We ran r2SCAN on YRh$_2$B in No. 63 and found that its mean interband ε2 from 800 to 2500 nm is 40.

We ran r2SCAN on CaMgPtSn in No. 36 and found that its mean interband ε2 from 800 to 2500 nm is 27.

When Hf$_2$TaZn$_6$ in No. 191 is calculated with r2SCAN, the mean interband ε2 from 800 to 2500 nm is 24.

When BaRhAgSn2 in I-4m2 is calculated with r2SCAN, the mean interband ε2 from 800 to 2500 nm is 17.

We ran r2SCAN on Ba$_2$Ru$_3$B$_5$ in No. 5 and found that its mean interband ε2 from 800 to 2500 nm is 20.

When La2CdIn5 in I4/mmm is calculated with r2SCAN, the mean interband ε2 from 800 to 2500 nm is 47.

We ran r2SCAN on Nb$_3$Rh$_2$Ir in No. 123 and found that its mean interband ε2 from 800 to 2500 nm is 23.

When Cr$_2$AsSe in No. 187 is calculated with r2SCAN, the mean interband ε2 from 800 to 2500 nm is 17.

We ran r2SCAN on LuAgSi in No. 189 and found that its mean interband ε2 from 800 to 2500 nm is 21.

We ran r2SCAN on Sc$_3$IrB$_7$ in No. 63 and found that its mean interband ε2 from 800 to 2500 nm is 25.

When CuNb2Te4 in Pm is calculated with r2SCAN, the mean interband ε2 from 800 to 2500 nm is 17.

When Zr$_9$Pd$_{11}$ in No. 87 is calculated with r2SCAN, the mean interband ε2 from 800 to 2500 nm is 44.

We ran r2SCAN on La$_2$NiIr$_3$Al$_4$ in No. 115 and found that its mean interband ε2 from 800 to 2500 nm is 35.

We ran r²SCAN+rVV10 on NbPdSe5 in Cmcm and found that its mean interband ε2 from 800 to 2500 nm is 23.

We ran r2SCAN on SrMgGa$_3$ in No. 63 and found that its mean interband ε2 from 800 to 2500 nm is 20.

We ran r2SCAN on ZrV$_8$W$_3$ in No. 156 and found that its mean interband ε2 from 800 to 2500 nm is 47.

We ran r2SCAN on YPd$_9$Sn$_2$ in No. 123 and found that its mean interband ε2 from 800 to 2500 nm is 41.

When AuRhSnSe$_3$ in No. 63 is calculated with r2SCAN, the mean interband ε2 from 800 to 2500 nm is 18.

When LaCo in No. 166 is calculated with r²SCAN+rVV10, the mean interband ε2 from 800 to 2500 nm is 28.

We ran r²SCAN+rVV10 on SrRhBi in No. 14 and found that its mean interband ε2 from 800 to 2500 nm is 27.

When NbMoIr$_2$ in No. 123 is calculated with r2SCAN, the mean interband ε2 from 800 to 2500 nm is 23.

We ran r2SCAN on Tb$_2$Ru$_3$Ge$_5$ in No. 72 and found that its mean interband ε2 from 800 to 2500 nm is 26.

We ran r2SCAN on Nb$_3$V$_4$Sn$_2$ in No. 164 and found that its mean interband ε2 from 800 to 2500 nm is 37.

When Pd$_3$Pt$_3$Ge$_2$ in No. 47 is calculated with r2SCAN, the mean interband ε2 from 800 to 2500 nm is 25.